Computed values

formula & symmetry & functional & average electron effective mass [m₀] \\
\hline
cubic ytterbium oxide & - & DFT (r2SCAN) & 8.70 \\
Nb$_{2}$Li$_{2}$Se$_{3}$S & P3m1 & MS-PBEl & 0.54 \\
Zn$_{2}$Ba$_{2}$AsPO & Cm & DFT (r2SCAN) & 0.33 \\
ErCs$_{3}$F$_{6}$ & C2/m & DFT (r2SCAN) & 0.50 \\